Simulation summary

Li3Ni4O8 (P-1)
functional: r²SCAN+U
unit cell volume: 132.9 Å³
number of atoms in the cell: 15

intermetallic Ta5Mo (P-3m1)
functional: r²SCAN
unit cell volume: 105.5 Å³
number of atoms in the cell: 6

GdZnGe (P63/mmc)
functional: r²SCAN+rVV10
unit cell volume (12 atoms): 243.5 Å³
volume per atom: 20.29 Å³

indium titanium tin oxide (In3TiSn2O6) (C2/m)
functional: r²SCAN
unit cell volume: 720.6 Å³
number of formula units Z: 4

MoRuGe (P-6m2)
functional: MACE-MPA-0 (machine-learned potential)
unit cell volume: 44.16 Å³
number of atoms in the cell: 3

Li5Ni3O8 (P-1)
functional: r²SCAN
unit cell volume: 252.8 Å³
number of formula units Z: 2

sodium thulium zinc sulfide (NaTmZnS3) (R3m)
functional: r²SCAN+rVV10
unit cell volume (hexagonal axes): 377.3 Å³
number of formula units Z: 3

intermetallic HfZrIrGa3 (R3m)
functional: PET-OMat-S (machine-learned potential)
unit cell volume (hexagonal axes, 18 atoms): 305.2 Å³

intermetallic LaCu2Al3 (P6/mmm)
functional: PET-OMat-S (machine-learned potential)
unit cell volume: 106.9 Å³
number of formula units Z: 1
volume per atom: 17.82 Å³

tungsten rhenium selenide (WReSe4) (P-6m2)
functional: PBE+D3(BJ)
unit cell volume (Z = 1): 116.9 Å³

YIG (Y3Fe5O12) (Ia-3d)
functional: r²SCAN
unit cell volume (160 atoms): 1885 Å³

intermetallic Li3Mg2 (C2/m)
functional: GGA-PBE
unit cell volume (10 atoms): 207.1 Å³

IAtCl2 (P-1)
functional: HSE06+D3(BJ)
unit cell volume (Z = 2): 269.5 Å³
volume per atom: 33.69 Å³

C15 ZrMo2 (Fd-3m)
functional: EAM (force field)
unit cell volume: 434.1 Å³
number of atoms in the cell: 24

titanium monotelluride (TiTe) (Pnma)
functional: r²SCAN
unit cell volume (8 atoms): 179.8 Å³

lanthanum tin silicide (LaSn3Si3) (R-3)
functional: r²SCAN
unit cell volume (hexagonal axes): 2053 Å³
number of atoms in the cell: 84

tungsten rhenium sulfide (WReS4) (C2/m)
functional: r²SCAN+D3(BJ)
unit cell volume: 427.1 Å³
number of formula units Z: 4

half-Heusler LuNiBi
functional: PET-OMat-S+D3(BJ) (machine-learned potential)
unit cell volume: 251.8 Å³
number of formula units Z: 4

calcium cadmium telluride (Ca3CdTe4) (P-43m)
functional: r²SCAN+rVV10
unit cell volume: 330.9 Å³
number of atoms in the cell: 8

In3Ga2AlP2As4 (P1)
functional: PBEsol+D3(BJ)
unit cell volume (Z = 1): 285.0 Å³

As2Te2S (R3m)
functional: SevenNet-l3i5+D3(BJ) (machine-learned potential)
unit cell volume (hexagonal axes): 353.6 Å³
number of atoms in the cell: 15

W6PdIr (Pm-3)
functional: r²SCAN
unit cell volume (8 atoms): 125.2 Å³

intermetallic Ti4Fe3Co (Im-3m)
functional: EAM (force field)
unit cell volume: 225.3 Å³
number of atoms in the cell: 16
volume per atom: 14.08 Å³

Ge3C (R-3m)
functional: GFN1-xTB (tight binding)
unit cell volume (hexagonal axes, Z = 6): 459.3 Å³
volume per atom: 19.14 Å³

Li2Cd3O4 (R-3m)
functional: r²SCAN
unit cell volume (hexagonal axes): 308.1 Å³
number of formula units Z: 3

GeTi3O8 (P2/m)
functional: PET-OMat-S (machine-learned potential)
unit cell volume (Z = 1): 125.7 Å³

intermetallic RuCo2NiAl2 (P3m1)
functional: GAM
remark: doubtful
unit cell volume: 72.88 Å³
number of formula units Z: 1
volume per atom: 12.15 Å³

Ga5Ge2 (C2/m)
functional: r²SCAN
unit cell volume (28 atoms): 653.0 Å³

PbSnSeTe (P2/m)
functional: DFT-LDA
unit cell volume (8 atoms): 229.9 Å³
volume per atom: 28.73 Å³

cesium hexafluoroniobate (CsNbF6) (P6_3/mmc)
functional: HSE
unit cell volume (Z = 2): 480.3 Å³
volume per atom: 30.02 Å³

intermetallic SrAg2Bi2 (P4/nmm)
functional: r²SCAN
unit cell volume (Z = 2): 284.1 Å³

lithium manganese vanadium iodide (LiMnVI6) (P312)
functional: r²SCAN+U+rVV10
unit cell volume: 297.2 Å³
number of atoms in the cell: 9